We ran r²SCAN on InZn₆Ba₁₂ in Im3̄ and found that its shear modulus G is 7.7 GPa, its Young's modulus of elasticity is 19.6 GPa, its Poisson's ratio is 0.27, its ρ_calc is 4.41 g/cm3, its bulk modulus under hydrostatic loading is 14.2 GPa and its universal elastic anisotropy (AU) is 0.01.
When ZnPt₅Sc₄ in P4/mmm is calculated with r²SCAN, the theoretical Eg^SOC is 0.00 eV.
When In₁₇Sr₂ in R3̄m is calculated with r²SCAN, the Im ε_inter at ħω = 0.5 eV is 187, the Im ε_inter at ħω = 0.75 eV is 124, the Im ε_inter at ħω = 1 eV is 76, the Im ε_inter at ħω = 1.25 eV is 51, the Im ε_inter at ħω = 1.5 eV is 36 and the Im ε_inter at ħω = 2 eV is 19.
When IrFe₅ in Cmmm is calculated with r²SCAN, the average volume of iron atoms by Bader partitioning is 11.1 Å^3 and the average volume of iridium atoms by Bader partitioning is 18.6 Å^3.
We ran PBEsol+DMFT at 600 K with a fixed double counting on Rh in Fm3̄m and found that its magnetic-ion PDOS normalized to the total DOS at the poorer DMFT gap edge (0 when the gap is absent or determined by a wide band) is 0.00 %.
When C₂₃H₁₂F₃NO₆Se₄ in P1̄ (at the lattice parameters of C₂₃H₁₂F₃NO₆S₄) is calculated with DFT-LDA, the directionally averaged hole effective mass (harmonic mean) is 2.791 m_e.
When LiCu3Mn5O12 in I212121 is calculated with r2SCAN+U, the volume per atom is 10.2 Å³/atom.
We ran r2SCAN+SOC on YIrGe2 in Immm (remark: The undoped crystal's own electrons and holes change the coefficient by 10 μV/K or more up to 10²¹ per cm³ at 300 K, up to 10²¹ at 600 K and up to 10²¹ at 900 K, and the second set's often at heavier doping and lower temperature too. Those values, of which some even have their sign reversed, hang on the overlap, and on giving electrons and holes the same relaxation time. HSE06 gives these bands no gap) and found that its intrinsic a-axis thermopower at 300 K is -1 μV K⁻¹, its intrinsic a-axis thermopower at 600 K is -2 μV K⁻¹, its intrinsic a-axis thermopower at 900 K is -2 μV K⁻¹, its thermopower S (undoped, b direction, 300 K) is -12 μV K⁻¹, its thermopower S (undoped, b direction, 600 K) is -34 μV K⁻¹ and its thermopower S (undoped, b direction, 900 K) is -42 μV K⁻¹.
We ran r2SCAN+rVV10 on Hg(ClO₄)₂·6H₂O in P3̄m1 and found that its average electron effective mass is 0.89 m_e.
When Bi₂Sr₄O in I4/mmm is calculated with r2SCAN+rVV10, the mean atoms-in-molecules (AIM) charge on Sr is 1.40 e, the mean atoms-in-molecules (AIM) charge on Bi is -2.02 e and the mean atoms-in-molecules (AIM) charge on O is -1.55 e.
We ran HSEsol on H-phase AlTi₂N and found that its volume per atom is 12.7 Å³/atom.
When the 119Sn Mössbauer spectrum of Sn₂Y₂Sr in P4/mbm is calculated with r²SCAN, the Sn isomer shift δ (vs. CaSnO₃ or SnO₂) is 1.84 mm/s, the tin quadrupole splitting Δ is -1.44 mm/s, the electric field gradient Vzz at Sn is 17.3 ×10²¹ V/m² and the (Vxx − Vyy)/Vzz at the Sn site is 0.20.